With r2SCAN+U, we obtain for Cu₄W₃MoO₁₆ (P1) an electric field gradient Vzz at Mo of 9.94 ×10²¹ V/m², a η of the EFG at Mo of 0.33, a magnitude of CQ(Mo) of 5.29 MHz and a maximum molybdenum nuclear quadrupole resonance (NQR) frequency of 1.55 MHz.